compound, space group, method, relative volume increase due to zero-point motion [% of volume], volume V at room temperature [Å3/atom], theoretical density at a temperature of 300 K [g/cc], bulk modulus without zero-point or thermal effects [GPa], 0 K bulk modulus [GPa], 300 K bulk modulus [GPa]
EuIrSi3, I4mm, r²SCAN, 0.50, 17.79, 8.00, 121, 119, 116